First-principles data

## orthorhombic W₆B₄C [#55]
r2SCAN results
average Bader charge of W: 0.88 e
average Bader charge of B: -0.89 e
average Bader charge of C: -1.71 e

## orthorhombic Bi₃Pd₂Ca [#26]
r2SCAN+rVV10 results
average Bader charge of Ca: 1.38 e
average Bader charge of Pd: -0.74 e
average Bader charge of Bi: 0.03 e

## monoclinic ZnCoFe₂C [#12]
r2SCAN results
average Bader charge of Fe: 0.54 e
average Bader charge of Co: 0.29 e
average Bader charge of Zn: 0.03 e
average Bader charge of C: -1.39 e

## trigonal CaRa₂Te₃ [#164]
r2SCAN+rVV10 results
average Bader charge of Ra: 1.43 e
average Bader charge of Ca: 1.50 e
average Bader charge of Te: -1.45 e

## orthorhombic InAg₃Y₂ [#69]
r2SCAN results
average Bader charge of Y: 1.63 e
average Bader charge of Ag: -0.88 e
average Bader charge of In: -0.63 e

## tetragonal Ga₃CuPd₄Ca₂ [#115]
r2SCAN results
average Bader charge of Ca: 1.43 e
average Bader charge of Pd: -0.85 e
average Bader charge of Cu: -0.05 e
average Bader charge of Ga: 0.20 e

## tetragonal Al₈Cu₄Y [#139]
r2SCAN results
average Bader charge of Y: 1.48 e
average Bader charge of Cu: -1.50 e
average Bader charge of Al: 0.57 e

## tetragonal HgRb₂Cl₂F₂ [#139]
r2SCAN+rVV10 results
average Bader charge of Rb: 0.88 e
average Bader charge of Hg: 1.12 e
average Bader charge of Cl: -0.66 e
average Bader charge of F: -0.78 e

## La2AuTe [Cmcm]
r2SCAN+rVV10 results
average Bader charge of La: 1.49 e
average Bader charge of Au: -1.57 e
average Bader charge of Te: -1.41 e

## Si2Te3S [Cm]
r2SCAN+rVV10 results
average Bader charge of Si: 1.36 e
average Bader charge of Te: -0.46 e
average Bader charge of S: -1.34 e

## AuGe [P63/mmc]
r2SCAN results
average Bader charge of Au: -0.46 e
average Bader charge of Ge: 0.46 e

## ZrVCo [Imma]
r2SCAN results
average Bader charge of Zr: 1.28 e
average Bader charge of V: 0.14 e
average Bader charge of Co: -1.42 e

## TiV(PO4)3 [R3c]
r2SCAN results
average Bader charge of Ti: 2.50 e
average Bader charge of V: 2.49 e
average Bader charge of P: 3.92 e
average Bader charge of O: -1.39 e

## tetragonal ULi₄O₅ [#87]
r2SCAN results
average Bader charge of Li: 0.90 e
average Bader charge of U: 2.91 e
average Bader charge of O: -1.30 e

## monoclinic Sr₂Ge₂Se₅ [#14]
r2SCAN+rVV10 results
average Bader charge of Sr: 1.54 e
average Bader charge of Ge: 0.79 e
average Bader charge of Se: -0.93 e

## monoclinic Ce₂C₂Cl [#15]
r2SCAN results
average Bader charge of Ce: 1.64 e
average Bader charge of C: -1.21 e
average Bader charge of Cl: -0.86 e

## orthorhombic IrRhZr₂Ge₂ [#26]
r2SCAN results
average Bader charge of Zr: 1.64 e
average Bader charge of Rh: -0.96 e
average Bader charge of Ir: -1.39 e
average Bader charge of Ge: -0.47 e

## monoclinic Y₄CO₃ [#13]
r2SCAN results
average Bader charge of Y: 1.78 e
average Bader charge of C: -2.41 e
average Bader charge of O: -1.57 e

## tetragonal AuKF₄ [#140]
r2SCAN results
average Bader charge of K: 0.92 e
average Bader charge of Au: 1.55 e
average Bader charge of F: -0.62 e

## orthorhombic Sn₂GeAsP₂ [#42]
r2SCAN results
average Bader charge of Sn: 0.89 e
average Bader charge of Ge: 0.45 e
average Bader charge of As: -0.54 e
average Bader charge of P: -0.84 e

## monoclinic YKGe₂O₆ [#15]
r2SCAN results
average Bader charge of K: 0.86 e
average Bader charge of Y: 2.28 e
average Bader charge of Ge: 2.48 e
average Bader charge of O: -1.35 e

## tetragonal Sn₃Rh₄YSr₂ [#115]
r2SCAN results
average Bader charge of Sr: 1.40 e
average Bader charge of Y: 1.55 e
average Bader charge of Rh: -1.10 e
average Bader charge of Sn: 0.01 e

## tetragonal AgTi₃ [#129]
r2SCAN results
average Bader charge of Ti: 0.17 e
average Bader charge of Ag: -0.50 e

## quadruple perovskite Mn₇BiO₁₂ [#8]
r2SCAN+U results
average Bader charge of Bi: 1.97 e
average Bader charge of Mn: 1.82 e
average Bader charge of O: -1.22 e

## tetragonal In₃CuBa [#107]
r2SCAN results
average Bader charge of Ba: 1.22 e
average Bader charge of Cu: -0.50 e
average Bader charge of In: -0.24 e

## tetragonal Ag₄PtCa₅ [#123]
r2SCAN results
average Bader charge of Ca: 1.34 e
average Bader charge of Pt: -1.66 e
average Bader charge of Ag: -1.26 e

## rhombohedral AcHIBr [#160]
r2SCAN+rVV10 results
average Bader charge of Ac: 2.04 e
average Bader charge of H: -0.67 e
average Bader charge of I: -0.65 e
average Bader charge of Br: -0.72 e

## pyrochlore Ru₂Gd₂O₇
r2SCAN results
average Bader charge of Gd: 2.18 e
average Bader charge of Ru: 1.90 e
average Bader charge of O: -1.17 e

## orthorhombic Zn₆CuV [#38]
r2SCAN results
average Bader charge of V: 0.83 e
average Bader charge of Cu: -0.10 e
average Bader charge of Zn: -0.12 e

## orthorhombic Ga₉Cu₂Ca₃ [#71]
r2SCAN results
average Bader charge of Ca: 1.34 e
average Bader charge of Cu: -0.27 e
average Bader charge of Ga: -0.39 e

## cubic GaCuIrMn [#216]
r2SCAN results
average Bader charge of Mn: 0.84 e
average Bader charge of Ir: -1.36 e
average Bader charge of Cu: 0.01 e
average Bader charge of Ga: 0.52 e

## C2H2N4O2 [P21/c]
r2SCAN+rVV10 results
average Bader charge of C: 1.29 e
average Bader charge of H: 0.37 e
average Bader charge of O: -0.48 e
average Bader charge of N: -0.59 e